DFT results

We ran PBEsol on α-lithium oxide ([001], [110] shear strain component = +2.25%) and found that its E(ε) − E(0) is 0.743 meV per atom and its shearing stress is 1.319 GPa.
When BeZnSeTe [R3m] (-3% (0001) biaxial strain) is calculated with PET-MAD-S 1.6 (machine-learned potential), the E(ε) − E(0) is 17.51 meV per atom and the mean in-plane stress σ<sub>∥</sub> (positive = tensile) is -4.359 GPa.
We ran PBE on Si<sub>4</sub>GeC<sub>3</sub> [P-43m] (-2% (110) biaxial strain) (remark: doubtful) and found that its E(ε) − E(0) is 12.25 meV per atom.
When T2-MgAl<sub>2</sub>C<sub>2</sub> (-2% strain applied along the [11-20] axis) is calculated with PET-OMat-S (machine-learned potential), the E(ε) − E(0) is 3.353 meV per atom and the uniaxial stress (tension positive) is -4.957 GPa.
When NaTlO<sub>2</sub> [R-3m] ((0001)-plane biaxial strain: -3%, cell clamped out of plane) is calculated with PBEsol+D3(BJ), the E(ε) − E(0) is 19.82 meV per atom and the mean in-plane stress σ<sub>∥</sub> (positive = tensile) is -8.582 GPa.
When hexagonal Na3P [P63/mmc] (+1% biaxial strain in the (0001) plane) is calculated with PET-MAD-S 1.6 (machine-learned potential), the E(ε) − E(0) is 1.045 meV per atom and the mean in-plane stress σ<sub>∥</sub> (positive = tensile) is 0.709 GPa.
We ran non-SCC DFTB (tight binding) on stishovite (SiO2) [P42/mnm] (-1% uniaxial strain along [110]) and found that its E(ε) − E(0) is 1.533 meV per atom and its uniaxial stress (tension positive) is -6.652 GPa.
We ran SCAN on Zn<sub>2</sub>STe [P3m1] (+1% (0001) biaxial strain) and found that its E(ε) − E(0) is 2.044 meV per atom and its mean in-plane stress σ<sub>∥</sub> (positive = tensile) is 1.509 GPa.
When copper indium diselenide [P3m1] (+1% (0001) biaxial strain) is calculated with PBEsol, the E(ε) − E(0) is 1.587 meV per atom and the mean in-plane stress σ<sub>∥</sub> (positive = tensile) is 1.116 GPa.
When zinc-blende aluminum phosphide (+2.4% (001) biaxial strain) is calculated with r²SCAN, the E(ε) − E(0) is 9.646 meV per atom and the mean in-plane stress σ<sub>∥</sub> (positive = tensile) is 3.122 GPa.
We ran Tersoff (force field) on 3C-silicon carbide [F-43m] (-2% strain applied along the [001] axis) and found that its E(ε) − E(0) is 3.939 meV per atom and its uniaxial stress (tension positive) is -6.022 GPa.
We ran PBE on Zn<sub>2</sub>SnGeO<sub>6</sub> [R3] ((0001)-plane biaxial strain: +2%, cell clamped out of plane) (remark: doubtful) and found that its E(ε) − E(0) is 10.56 meV per atom.
We ran PBEsol on zinc oxide [F-43m] ((111)-plane biaxial strain: -3%, cell clamped out of plane) (remark: doubtful) and found that its E(ε) − E(0) is 26.10 meV per atom.
We ran PET-OMAD-S+D3(BJ) (machine-learned potential) on SrGaGeH [P3m1] (+1% (0001) biaxial strain) and found that its E(ε) − E(0) is 1.584 meV per atom and its mean in-plane stress σ<sub>∥</sub> (positive = tensile) is 1.415 GPa.
When wurtzite BP [P63mc] (-3.6% biaxial strain in the (11-20) plane) is calculated with rSCAN, the E(ε) − E(0) is 47.59 meV per atom and the mean in-plane stress σ<sub>∥</sub> (positive = tensile) is -19.27 GPa.
When Si5GeN8 [Pm] (-1.5% biaxial strain in the (001) plane) is calculated with SevenNet-l3i5+D3(BJ) (machine-learned potential), the E(ε) − E(0) is 6.278 meV per atom and the mean in-plane stress σ<sub>∥</sub> (positive = tensile) is -6.313 GPa.